First-principles data

| crystal | symmetry | theory | remark | result |
|---|---|---|---|---|
| Ga2AlP3 (gallium aluminum phosphide) | Imm2 | GFN1-xTB (tight binding) | - | cell volume 265.2 Å³; number of atoms in the cell 12 |
| intermetallic NbW | Cmmm | PET-MAD-S 1.6 (machine-learned potential) | - | cell volume V 67.69 Å³; number of atoms in the cell 4; volume per atom 16.92 Å³ |
| intermetallic ScPd6Cu | Fm-3m | r²SCAN | - | volume of the unit cell 479.0 Å³; number of atoms in the cell 32 |
| AgCd2AlTe4 (silver cadmium aluminum telluride) | I-42m | r²SCAN+rVV10 | - | conventional cell volume (16 atoms) 517.9 Å³ |
| Ca2ZnO2I2 | C2/m | PBEsol+D3(BJ) | doubtful: it relaxed to a cell whose proportions differ from the given one's by over 8% | volume of the unit cell (14 atoms) 287.6 Å³; volume per atom 20.54 Å³ |
| intermetallic TiNb2Sn | P42/mmc | BEEF-vdW | - | unit cell volume (8 atoms) 148.9 Å³ |
| HfTiS2Se2 | C2 | PET-OMat-S (machine-learned potential) | - | unit-cell volume (12 atoms) 374.4 Å³ |
| Y2RuAu | Fm-3m | r²SCAN | - | unit cell volume 339.4 Å³; number of formula units Z 4 |
| rutile SnO2 | P42/mnm | SevenNet-0 (machine-learned potential) | - | unit cell volume 75.58 Å³; number of formula units Z 2; volume per atom 12.60 Å³ |
| LiCuS (lithium copper sulfide) | F-43m | r²SCAN | - | unit cell volume (Z = 4) 169.2 Å³ |
| RbMgBO3 | P63/mmc | r²SCAN+rVV10 | - | conventional cell volume (12 atoms) 137.8 Å³; volume per atom 11.48 Å³ |
| K2NaH2F | Cm | PBEsol | - | volume of the conventional unit cell (24 atoms) 436.9 Å³; volume per atom 18.20 Å³ |